First-principles data

CaSiF6 in R-3
functional: HSE06
cell volume V (hexagonal axes, 24 atoms): 358.5 Å³
volume per atom: 14.94 Å³

LiLuSe2 in R-3m
functional: HSE06
unit-cell volume (hexagonal axes, Z = 3): 266.6 Å³

Sc5C in C2/m
functional: r²SCAN
unit cell volume: 259.2 Å³
number of formula units Z: 2

MoTe in P6_3/m
functional: r2SCAN+rVV10
conventional cell volume (12 atoms): 326.2 Å³
volume per atom: 27.18 Å³

MgCdCuO3 in Cm
functional: MACE-MPA-0 (machine-learned potential)
volume of the unit cell: 324.1 Å³
number of atoms in the cell: 24

Sc4TiVNi6 in C2/m
functional: vdW-DF-C09
volume of the conventional unit cell (Z = 2): 344.7 Å³

Ca2Au4AgSn3 in P-4m2
functional: r²SCAN
unit cell volume: 235.5 Å³
number of atoms in the cell: 10

Ba2ZnAsBi in P2_1/m
functional: PBEsol
cell volume: 346.9 Å³
number of atoms in the cell: 10
volume per atom: 34.69 Å³

TiAs2O6F2 in P-3m1
functional: SevenNet-l3i5+D3(BJ) (machine-learned potential)
volume of the conventional unit cell: 158.1 Å³
number of atoms in the cell: 11

BaMgGa3 in I-4m2
functional: MACE-MPA-0 (machine-learned potential)
volume of the conventional unit cell (10 atoms): 243.8 Å³

Zr2V3Ni in R-3m
functional: PBEsol
volume of the unit cell (hexagonal axes): 278.0 Å³
number of atoms in the cell: 18

NaLa2TaO6 in R3
functional: r²SCAN
volume of the conventional unit cell (hexagonal axes, 30 atoms): 421.5 Å³

CdHg2Se3 in Cmc2_1
functional: r2SCAN+D4
cell volume V (Z = 4): 696.1 Å³

Al4TeSe2S in P3m1
functional: LDA
cell volume V (8 atoms): 196.1 Å³

LiScPt in F-43m
functional: PBE
volume of the unit cell (Z = 4): 240.0 Å³

Pb5Hg3S4Se4 in R3m
functional: r²SCAN
unit cell volume (hexagonal axes, 48 atoms): 1599 Å³